Calculated properties

Formula	Symmetry	Method	Lowest q = 0 optical phonon frequency ν_opt (minus sign if imaginary) [1/cm]
cubic MgCaAuAg	F-43m	HSE06 hybrid DFT	53.58
monoclinic ordered GeS0.8Se0.2	C2/m	PET-OMat-S (machine-learned potential)	-121.0